Calculated properties

Within r²SCAN, MgGeF6 [Fm-3m] (remark: has imaginary modes) is found to have a largest imaginary phonon frequency of -60 cm^-1, a maximum phonon frequency of 729 cm^-1 and a highest LO phonon frequency at Γ of 729 cm^-1.

Within r²SCAN, RbAlF4 [P4/mmm] (remark: has imaginary modes) is found to have a largest imaginary phonon frequency of -75 cm^-1, a maximum phonon frequency of 779 cm^-1 and a highest LO phonon frequency at Γ of 773 cm^-1.

Within r²SCAN, siliceous ferrierite (SiO2) [Immm] (remark: has imaginary modes) is found to have a largest imaginary phonon frequency of -45 cm^-1, a maximum phonon frequency of 1283 cm^-1 and a highest LO phonon frequency at Γ of 1279 cm^-1.

Within r²SCAN, HfRuSi [No. 189] (remark: has imaginary modes) is found to have a largest imaginary phonon frequency of -84 cm^-1 and a maximum phonon frequency of 417 cm^-1.

Sr2CoMoO6 [No. 2] was studied in r2SCAN+U (remark: has imaginary modes), where its largest imaginary phonon frequency equals -35 cm^-1 and its maximum phonon frequency equals 803 cm^-1.

Within r²SCAN, Ca3P6O6N8 [No. 147] (remark: has imaginary modes) is found to have a largest imaginary phonon frequency of -21 cm^-1, a maximum phonon frequency of 1281 cm^-1 and a highest LO phonon frequency at Γ of 1281 cm^-1.

Within r²SCAN, Ag2CrSe2F [No. 59] (remark: has imaginary modes) is found to have a largest imaginary phonon frequency of -37 cm^-1.

Al4V2O9 [No. 165] was studied in r2SCAN+U (remark: has imaginary modes), where its largest imaginary phonon frequency equals -41 cm^-1 and its maximum phonon frequency equals 816 cm^-1.

Within r²SCAN, CaGa2O4 [No. 40] (remark: has imaginary modes) is found to have a largest imaginary phonon frequency of -52 cm^-1, a maximum phonon frequency of 785 cm^-1 and a highest LO phonon frequency at Γ of 775 cm^-1.

Within r²SCAN, CaY2ZrN4 [No. 10] (remark: has imaginary modes) is found to have a largest imaginary phonon frequency of -188 cm^-1.

Within r²SCAN, Sr2HfO4 [No. 142] (remark: has imaginary modes) is found to have a largest imaginary phonon frequency of -74 cm^-1 and a maximum phonon frequency of 831 cm^-1.